Calculated properties

Sc4P3Se [Cmmm], (010) surface by RPBE => RPBE ΔE_ads(*N) 0.64 eV
monoclinic Y5Si4 (1 0 0) [P2_1/c, monoclinic] by RPBE => RPBE ΔE_ads(*N) -0.94 eV